Within LDA, bcc Fe (space group Im-3m, No. 229) is found to have a conventional cell volume (2 atoms) of 20.96 Å³ and a volume per atom of 10.48 Å³. Within r²SCAN, Sr5CuIr4O18 (space group P1, No. 1) is found to have a cell volume V (28 atoms) of 399.3 Å³. Ti3Te4 (space group P6_3/m, No. 176) was studied in r2SCAN+rVV10, where its unit cell volume (Z = 2) equals 371.0 Å³. Ba5Eu2Pd13 (space group P-3m1, No. 164) was studied in PBE+U, where its unit cell volume (Z = 1) equals 450.6 Å³. Cu2Ga2SeSTe2 (space group C2, No. 5) was studied in vdW-DF3-opt2, where its cell volume V equals 380.2 Å³ and its number of formula units Z equals 2. anti-Ruddlesden-Popper Sr4Sb2O was studied in GGA-PBE, where its unit cell volume equals 434.0 Å³ and its number of atoms in the cell equals 14. Cs2TeI6 (space group Fm-3m, No. 225) was studied in HSEsol, where its volume of the conventional unit cell (Z = 4) equals 1576 Å³. Within SevenNet-l3i5 (machine-learned potential), KNaCs2Se2 (space group P4mm, No. 99) is found to have a unit cell volume of 247.6 Å³ and a number of formula units Z of 1. Within r2SCAN+D4, InBrCl2 (space group P1, No. 1) is found to have a conventional cell volume (Z = 2) of 228.9 Å³ and a volume per atom of 28.62 Å³. Within r²SCAN, ScTaN2 (space group P6_3/mmc, No. 194) is found to have a unit-cell volume of 85.68 Å³ and a number of formula units Z of 2. Within r2SCAN+rVV10, Cs3Tb2YTe6 (space group C2/m, No. 12) is found to have a cell volume V of 934.6 Å³ and a number of formula units Z of 2. Within r2SCAN+rVV10, TaReS3Te (space group P3m1, No. 156) is found to have a cell volume of 118.7 Å³, a number of atoms in the cell of 6 and a volume per atom of 19.78 Å³. Within r2SCAN+rVV10, α-GeSe (space group Pnma, No. 62) is found to have a cell volume V (Z = 4) of 189.8 Å³ and a volume per atom of 23.73 Å³. CaHfS3 (space group Pnma, No. 62) was studied in GGA-PBEsol, where its unit cell volume (Z = 4) equals 424.2 Å³. Li2BaCdS3 (space group P6_3mc, No. 186) was studied in r2SCAN+rVV10, where its unit cell volume (14 atoms) equals 326.9 Å³ and its volume per atom equals 23.35 Å³. PBr3 (space group P6_3, No. 173) was studied in LDA, where its cell volume (Z = 2) equals 210.3 Å³ and its volume per atom equals 26.29 Å³. Rh2ZnAl (space group P4/mmm, No. 123) was studied in HSE06, where its cell volume (4 atoms) equals 52.77 Å³. Within MACE-MPA-0 (machine-learned potential), LuIn2 (space group P6/mmm, No. 191) is found to have a unit cell volume (3 atoms) of 74.88 Å³. Within r²SCAN, Pu2ON (space group R-3m, No. 166) is found to have a unit-cell volume (hexagonal axes, 12 atoms) of 182.9 Å³. Within GGA-PBEsol, MgNbCo2 (space group P4/mmm, No. 123) is found to have a conventional cell volume (Z = 1) of 55.66 Å³. MgPb2Sn2S5 (space group R3m, No. 160) was studied in GGA-PBEsol, where its unit cell volume (hexagonal axes, 30 atoms) equals 699.5 Å³ and its volume per atom equals 23.32 Å³. Ca3ZnTa4N4O8 (space group P-42m) was studied in HSE06, where its conventional cell volume (Z = 1) equals 238.6 Å³ and its volume per atom equals 11.93 Å³. Within r²SCAN, BaAg2 (space group P6/mmm, No. 191) is found to have a unit cell volume (3 atoms) of 89.00 Å³. Within r²SCAN, Rb2Mn3Se4 (space group Cm, No. 8) is found to have a volume of the conventional unit cell (Z = 2) of 494.5 Å³.